Calculated properties

AgAl3Sb2Te2 in P-4m2 (carriers: holes) was studied in a model fitted to full electron-phonon transport (PBEsol, on bands fitted to HSE06's, with spin-orbit coupling), where its optimal orientation-averaged p-type S²σ from a model fitted to full e-ph matrix elements equals 14 μW/(cm K²).
BaHoAgSe3 in Cmcm was studied in a model fitted to full electron-phonon transport (PBEsol, on bands fitted to HSE06's), where its optimal orientation-averaged p-type S²σ from a model fitted to full e-ph matrix elements equals 3.7 μW/(cm K²).
DyAlO3 in Pnma was studied in a model fitted to full electron-phonon transport (PBEsol, on bands fitted to HSE06's), where its optimal orientation-averaged p-type S²σ from a model fitted to full e-ph matrix elements equals 8.1 μW/(cm K²) and its n-type PF_max (averaged over directions, model fitted to full electron-phonon matrix elements) equals 2.7 μW/(cm K²).